First-principles data

monoclinic Hg3TeS2 (Cc, No. 9) / r²SCAN+rVV10 / ΔHf -0.2 eV atom⁻¹
orthorhombic Al3AsSb2 (Imm2, No. 44) / LDA (remark: doubtful: it includes the strain energy of another functional's geometry) / ΔHf -0.2 eV atom⁻¹
orthorhombic Mg8Ir2Pd (Immm, No. 71) / r²SCAN / ΔHf -0.4 eV atom⁻¹
tetragonal Y2MgZn4Al3 (P-4m2, No. 115) / r²SCAN / ΔHf -0.4 eV atom⁻¹
trigonal YMnNi2Ge2 (P-3m1, No. 164) / r²SCAN / ΔHf -0.7 eV atom⁻¹
trigonal ordered Cd0.75Zn0.25S0.125Se0.875 (P3m1, No. 156) / GGA-PBEsol / ΔHf -0.6 eV atom⁻¹
orthorhombic Te2SeO7 (Pmn21, No. 31) / r²SCAN+rVV10 / ΔHf -0.9 eV atom⁻¹
monoclinic Ca3MgAg3 (C2/m, No. 12) / r²SCAN / ΔHf -0.3 eV atom⁻¹
AlGe (P-1) / GGA-PBEsol / ΔHf 0.1 eV atom⁻¹
hexagonal ZnGa4Sn (P6/mmm, No. 191) / r²SCAN / ΔHf 0.2 eV atom⁻¹
Hf6CuC4 (Cmcm) / r²SCAN / ΔHf -0.9 eV atom⁻¹
monoclinic Ge2BiGaTe5 (Cm, No. 8) / LDA (remark: doubtful: it includes the strain energy of another functional's geometry) / ΔHf 0.0 eV atom⁻¹
Sr4CuMn2O9 (P1) / r²SCAN+U / ΔHf -2.5 eV atom⁻¹
antiperovskite Ti3AlC / LDA / ΔHf -0.6 eV atom⁻¹
tetragonal MgAu2SnS4 (I-42m, No. 121) / PET-OMAD-S (machine-learned potential) / ΔHf -0.4 eV atom⁻¹
YMgZr2N (P4/mmm) / r²SCAN / ΔHf -0.8 eV atom⁻¹
trigonal SrGaPO (P3m1, No. 156) / r²SCAN / ΔHf -1.8 eV atom⁻¹
tetragonal LaC2 (I4/mmm) / r²SCAN0 / ΔHf -0.3 eV atom⁻¹; vs expt.: formation enthalpy = -17 kcal/mol (298 K)
orthorhombic K2ZnO2 (Ibam, No. 72) / r²SCAN+rVV10 / ΔHf -1.5 eV atom⁻¹
monoclinic CrP2O7 (C2/c, No. 15) / r²SCAN+U / ΔHf -2.3 eV atom⁻¹
hexagonal Re2C (P63/mmc, No. 194) / optB88-vdW / ΔHf -0.1 eV atom⁻¹
orthorhombic Sc8MnGa2 (Immm, No. 71) / r²SCAN / ΔHf -0.3 eV atom⁻¹
cubic LiRh2Si (Fm-3m, No. 225) / r²SCAN / ΔHf -0.9 eV atom⁻¹
orthorhombic FeInUS3 (Cmcm, No. 63) / r²SCAN / ΔHf -1.1 eV atom⁻¹
tetragonal Cu4AuZn8 (I4/mmm, No. 139) / r²SCAN / ΔHf -0.1 eV atom⁻¹
Na2Th2In2N (P-3m1) / r²SCAN+rVV10 / ΔHf -0.5 eV atom⁻¹
monoclinic ordered Hf0.5Zr0.25Ti0.25N (P2/m, No. 10) / r²SCAN / ΔHf -1.9 eV atom⁻¹
trigonal CsKIrF6 (P312, No. 149) / r²SCAN / ΔHf -2.4 eV atom⁻¹
IrPdCuSn (F-43m) / r²SCAN / ΔHf -0.2 eV atom⁻¹
In6SnBi2 (Amm2) / r²SCAN+rVV10 / ΔHf 0.0 eV atom⁻¹
tetragonal Mg2VO3 (I4/mmm, No. 139) / HSE / ΔHf -2.7 eV atom⁻¹
Ca2CuO3 (Immm) / r²SCAN / ΔHf -2.4 eV atom⁻¹